Calculated properties

- Ti2TaGe (P4/mmm), (110) surface, 4.7 Å film: PBEsol+DMFT electronic heat capacity coefficient γ 22.460 mJ/(mol K²)
- orthorhombic Y4Ga3Sn (Pmm2, orthorhombic): r2SCAN energy above hull 10 meV/atom, cohesive energy 4.32 eV/atom, states at Fermi level 0.55 per eV per atom, unenhanced Sommerfeld coefficient 10.32 mJ/(mol K²), density 5.72 g/cm³, formation energy with spin-orbit coupling -0.792 eV/atom
- monoclinic Cr2S3 (P2_1/m, monoclinic): r2SCAN vibrational entropy (50 K) 5.5 J/(mol K), vibrational entropy (100 K) 26.0 J/(mol K), vibrational entropy (200 K) 76.5 J/(mol K), vibrational entropy (298 K) 117.5 J/(mol K), vibrational entropy (600 K) 198.5 J/(mol K), vibrational entropy (1000 K) 261.0 J/(mol K)
- monoclinic Ba2Pd6BiSb (C2/m, monoclinic): r²SCAN+rVV10 energy above hull 55 meV/atom, cohesive energy 4.24 eV/atom, states at Fermi level 0.43 per eV per atom, unenhanced Sommerfeld coefficient 10.1 mJ/(mol K²), density 8.59 g/cm³, formation energy with spin-orbit coupling -0.580 eV/atom
- tetragonal Ag5Au3 (I-4m2, tetragonal): r2SCAN energy above hull 2 meV/atom, cohesive energy 3.14 eV/atom, states at Fermi level 0.25 per eV per atom, unenhanced Sommerfeld coefficient 4.72 mJ/(mol K²), density 13.51 g/cm³, formation energy with spin-orbit coupling -0.065 eV/atom
- CuScS2 (P3m1): r2SCAN isochoric heat capacity (50 K) 21.2 J/(mol K), isochoric heat capacity (100 K) 51.6 J/(mol K), isochoric heat capacity (200 K) 81.2 J/(mol K), isochoric heat capacity (298 K) 90.4 J/(mol K), isochoric heat capacity (600 K) 97.2 J/(mol K), isochoric heat capacity (1000 K) 98.8 J/(mol K)
- V4GePN2 (P-6m2): r2SCAN energy above hull 108 meV/atom, cohesive energy 5.35 eV/atom, states at Fermi level 0.62 per eV per atom, unenhanced Sommerfeld coefficient 11.76 mJ/(mol K²), density 6.08 g/cm³
- V2H (C2/m): PBEsol+DMFT electronic heat capacity coefficient γ 6.699 mJ/(mol K²) [observed: VH0.5 (alloy): Sommerfeld coefficient = 4.54 mJ/(mol K²)]
- trigonal Ir4NiCu (P3m1, trigonal): PBEsol+DMFT electronic heat capacity coefficient γ 21.000 mJ/(mol K²)
- glassy Si–Se (6 at.% Si and 94 at.% Se): r²SCAN+rVV10 (remark: a learned potential made the glass) vibrational entropy at 300 K 5.22 k_B per atom, zero-point energy 26.7 meV/atom
- orthorhombic HfZr3Mo2Si4 (Immm, orthorhombic): PBEsol+DMFT electronic heat capacity coefficient γ 7.43 mJ/(mol K²)
- orthorhombic Y2HfO5 (Cmcm, orthorhombic): r²SCAN, quasi-harmonic to first order, at constant pressure, with the electrons' part, if any heat capacity at constant pressure at 300 K by r2SCAN 158.4 J/(mol K)